* CsRb5OTe2 (Cm): HSE06 (remark: doubtful: it includes the strain energy of another functional's geometry) mixing energy relative to Cs6OTe2 and Rb6OTe2 in the P-3m1 structure 3.608 meV atom⁻¹